Simulation summary

Task: estimate the r²SCAN result for Y3PdZn3 (Imm2).
Answer: elastic stiffness constant C44 29.8 GPa, elastic stiffness constant C55 14.1 GPa and elastic stiffness constant C66 39.4 GPa

Q: What does r2SCAN shifted to the HSE06 gap give for RaBiO₃ (C2/m)?
A: The n∞ is 2.84, the ε_inf is 8.04, the index of refraction at 589 nm is 1.49, the birefringence Δn at long wavelengths is 0.042, the birefringence at 589 nm is 0.041 and the photon energy hν at the 1 per micron onset of direct absorption is 1.71 eV.

Q: What does r2SCAN+rVV10 with HSE06 band edges give for F on Se's site in CuTiPSe5 (P-1) (site 2i at 0.28 0.44 0.67, in the growth that favours it most)?
A: The formation energy (EF = Eg/2) is 1.40 eV.

Task: estimate the r²SCAN result for W3Mo4 (I4/mmm).
Answer: elastic stiffness constant C44 120.7 GPa, Voigt-Reuss-Hill Poisson ratio ν_VRH 0.297, polycrystalline longitudinal elastic wave velocity vl 5.810 km s⁻¹, transverse elastic wave velocity in the polycrystal 3.125 km s⁻¹ and Debye characteristic temperature from elastic data 414.4 K

Q: What does r²SCAN give for defect chalcopyrite manganese selenogallate?
A: The specific heat c at T = 300 K is 0.325 J g⁻¹ K⁻¹.

Q: What does GGA-PBEsol give for TiPt₆Pd (P4/mmm) (at p = 5 GPa)?
A: The lowest zone-centre optic mode frequency (negative when imaginary) is 90.77 cm^-1.

Task: estimate the r2SCAN+U result for CoGaNbO₆ (P312).
Answer: formation energy per atom -2.00 eV atom⁻¹

Task: estimate the r2SCAN+rVV10 result for FrBr (Fm-3m).
Answer: hull distance 55 meV/atom, crystal density 5.03 g/cc and energy of formation including the spin-orbit interaction -1.938 eV atom⁻¹

Q: What does HSE give for Zn₄TeSe₂S (I4̄2m)?
A: The theoretical band-gap energy is 2.41 eV.

Task: estimate the GGA-PBEsol result for BaMgCu (P4/nmm).
Answer: lowest zone-centre optic mode frequency (negative when imaginary) 50.11 cm^-1

Task: estimate the MACE-MPA-0 (machine-learned potential) result for Li₂ZnSiSe₂S₂ (C2).
Answer: formation energy per atom -0.93 eV atom⁻¹

Task: estimate the r²SCAN result for Ca2InN (Cmcm).
Answer: 1D u_rms(Ca) at 0 K 0.049 Å, 1D u_rms(In) at 0 K 0.050 Å and 1D u_rms(N) at 0 K 0.062 Å

Task: estimate the r²SCAN result for Co2Al3 (I4/mmm).
Answer: PDOS(EF) of cobalt 3d orbitals per eV per atom of Co 0.27 and PDOS(EF) of aluminum 3p orbitals per eV per atom of Al 0.15

Q: What does BLYP give for the (111) surface of Mg2RuH6 (Fm-3m) (11.4 Å film)?
A: The theoretical band-gap energy is 3.18 eV.

Q: What does r²SCAN give for the Ir₃Se₈ (101̄1) surface (R3̄) (terminated by a half-occupied layer of Se over 2 Se and 2 Ir)?
A: The vacuum work function is 5.20 eV.

Q: What does r2SCAN+rVV10 give for Ba₂ZnTe₂F₂ (P4̄m2)?
A: The formation energy per atom is -2.58 eV atom⁻¹.

Task: estimate the r²SCAN result for TaNbAu₄ (Cmmm).
Answer: imaginary part of the dielectric constant due to interband transitions at 0.5 eV 65, imaginary part of the dielectric constant due to interband transitions at 0.75 eV 48, imaginary part of the dielectric constant due to interband transitions at 1 eV 28, imaginary part of the dielectric constant due to interband transitions at 1.25 eV 20, imaginary part of the dielectric constant due to interband transitions at 1.5 eV 16 and imaginary part of the dielectric constant due to interband transitions at 2 eV 9.5

Q: What does r²SCAN give for Zr₄AuGaC₂ (P6̄m2)?
A: The plasma frequency ωp is 3.72 eV, the Fermi velocity vF (rms) is 3.78 ×10⁵ m/s, the figure of merit ρ0λ is 15.1 ×10⁻¹⁶ Ω m², the smallest intraband plasma frequency is 2.28 eV, the max. plasma freq. is 4.26 eV and the ρ0λ along the best axis is 11.8 ×10⁻¹⁶ Ω m².

Task: estimate the r²SCAN result for Ca₂Ag₄InAl₃ (P4̄m2).
Answer: density of states at the Fermi energy 0.42 per eV per atom

Q: What does Boltzmann equation in PET-OMat, on a structure that the potential relaxed and DFT didn't give for MnGe₄Te₂ (P3̄m1) (temperature: 300)?
A: The MLIP-BTE average phonon linewidth normalized by frequency at 300 K is 1.51 %, the coherence fraction κC/κL at 300 K (MLIP, BTE) is 1.54 %, the τ_4ph⁻¹/τ_tot⁻¹ for heat-carrying phonons at T = 300 K (machine-learned potential, Boltzmann equation) is 10.5 % and the MFP below which phonons contribute 50% of κ_lat at 300 K (ML potential, BTE) is 30.4 nm.

Q: What does r²SCAN give for melt-quenched amorphous indium zinc oxide (Zn/(In+Zn) = 0.27) (remark: a learned potential made the glass)?
A: The static relative permittivity is 14.773.

Q: What does r2SCAN with HSE06 band edges give for an Er_Sb center in AuSbO₃ (C2/m) (in equilibrium with the competing phases the host would decompose into) (remark: further charges may be stable; The perfect crystal gains by a distortion that a defect or a carrier set off in another calculation, so it is probably unstable at 0 K, and these numbers are for the undistorted form)?
A: The formation energy (EF = Eg/2) is 2.54 eV.

Task: estimate the BEEF-vdW result for Th3N4 (R-3m).
Answer: formation energy per atom -1.59 eV atom⁻¹
Measurements on Th3N4 (R-3m) find a formation enthalpy of -309 kcal/mol, or -1.914 eV/atom (298 K).

Q: What does r2SCAN+D3(BJ) give for Mg₂GaPN₄ (Pmn2₁) (+1.6% biaxial strain parallel to (001), zero out-of-plane strain)?
A: The lowest zone-centre optic mode frequency (negative when imaginary) is 155.6 cm^-1, the relative permittivity εr (electronic contribution, averaged over directions) is 4.405 and the polarization-averaged long-wavelength refractive index is 2.099.

Task: estimate the r2SCAN with spin–orbit coupling result for Ca2N2F (C2/c) (remark: The undoped crystal's own electrons and holes change the coefficient by 10 μV/K or more up to 10²¹ per cm³ at 300 K, up to 10²¹ at 600 K and up to 10²¹ at 900 K, and the second set's often at heavier doping and lower temperature too. Those values, of which some even have their sign reversed, hang on the overlap, and on giving electrons and holes the same relaxation time. r2SCAN can close a real gap. HSE06 gives these bands no gap).
Answer: Seebeck coefficient S of the undoped material at 300 K along the principal axis of lowest conductivity 2 uV/K, Seebeck coefficient S of the undoped material at 600 K along the principal axis of lowest conductivity 1 uV/K and Seebeck coefficient S of the undoped material at 900 K along the principal axis of lowest conductivity 2 uV/K

Q: What does r²SCAN give for Y₈Zn₂S (C2/m)?
A: The Y 4d orbital occupancy per atom is 2.1, the centroid of the occupied Y 4d PDOS (EF = 0) is -1.19 eV, the Zn 3d orbital occupancy per atom is 9.9, the centroid of the occupied Zn 3d PDOS (EF = 0) is -7.15 eV, the S 3p orbital occupancy per atom is 4.6 and the centroid of the occupied S 3p PDOS (EF = 0) is -4.99 eV.

Task: estimate the r2SCAN+U result for the Mn₃WO₆ (112̄0) surface (R3̄) (terminated by a half-occupied layer of Mn over 2 O).
Answer: surface LUMO depth below the bulk conduction band minimum 0.11 eV and isotropic surface stress f (tensile positive) 0.1 N/m

Task: estimate the r²SCAN result for NaEuGeO₄ (Pnma).
Answer: root mean square displacement (RMSD) of Na along the crystallographic a axis at 298 K 0.118 Å, root mean square displacement (RMSD) of Na along the crystallographic b axis at 298 K 0.109 Å, u_rms of Na along c at 298 K 0.103 Å, root mean square displacement (RMSD) of Eu along the crystallographic a axis at 298 K 0.071 Å, root mean square displacement (RMSD) of Eu along the crystallographic b axis at 298 K 0.074 Å and u_rms of Eu along c at 298 K 0.078 Å

Task: estimate the r2SCAN with HSE06 band edges result for a V_O center in cotunnite hafnium(IV) oxide (Pnma) (4c lattice site at (0.48, 0.25, 0.84) in reduced coordinates) (remark: further charges may be stable).
Answer: emission linewidth at 300 K for hole capture by the +1 charge state 0.63 eV

Q: What does r²SCAN give for Rb₃AuSn₄ (Pmmn)?
A: The Rb 4p orbital occupancy per atom is 6.0, the DOS-weighted average of E − E_VBM over occupied Rb 4p states is -12.16 eV, the Au 5d orbital occupancy per atom is 9.7, the DOS-weighted average of E − E_VBM over occupied Au 5d states is -3.94 eV, the Sn 5s orbital occupancy per atom is 1.6 and the DOS-weighted average of E − E_VBM over occupied Sn 5s states is -6.20 eV.

Task: estimate the r²SCAN result for LaAg₂Al (Pnma).
Answer: spectral width of the hyperbolic regime 0.00 eV and average interband contribution to Im(ε) in the 800–2500 nm range 42

Q: What does r2SCAN+rVV10 give for La4SeBr5 (C2/m)?
A: The shortest La–Se distance is 2.85 Å and the shortest La–Br distance is 3.05 Å.